monoclinic Ba₂O₃Zn(010) surface (C2/c), terminated by half a layer of Zn₄O₂, with Ba₂O₃ beneath by r2SCAN meta-GGA → outward relaxation of surface Zn atoms relative to the slab center -0.35 angstrom, outward relaxation of surface O atoms relative to the slab center 0.13 angstrom
tetragonal CaIn₅Ni(112) surface (P4/mmm), terminated by 2 In, with CaNiIn beneath by r2SCAN meta-GGA → outward relaxation of surface In atoms relative to the slab center 0.15 angstrom
tetragonal GeNi₃(101) surface (I4/mmm), terminated by half a layer of Ge, with Ni beneath by r2SCAN meta-GGA → outward relaxation of surface Ge atoms relative to the slab center -0.22 angstrom
orthorhombic CaGe₂Pt(010) surface (Cmcm), terminated by half a layer of Ca, with Ge beneath by r2SCAN meta-GGA → outward relaxation of surface Ca atoms relative to the slab center -0.30 angstrom
tetragonal BaBi₂Mg₂(101) surface (I4/mmm), Bi-terminated, with Mg beneath by r2SCAN+rVV10 → outward relaxation of surface Bi atoms relative to the slab center 0.05 angstrom
orthorhombic H₂LiNSr₂(101) surface (Pnma), SrH-terminated, with H beneath by r2SCAN meta-GGA → outward relaxation of surface H atoms relative to the slab center -0.12 angstrom, outward relaxation of surface Sr atoms relative to the slab center -0.15 angstrom
BiS2 (C2/m), (010) surface, ending in BiS2 over BiS2 by r2SCAN+rVV10 → outward relaxation of surface Bi atoms relative to the slab center -0.25 angstrom
monoclinic AgMg₁₁Sr(001) surface (C2/m), terminated by half a layer of SrMg₂, with 2 Mg beneath by r2SCAN meta-GGA → outward relaxation of surface Sr atoms relative to the slab center -0.15 angstrom, outward relaxation of surface Mg atoms relative to the slab center -0.06 angstrom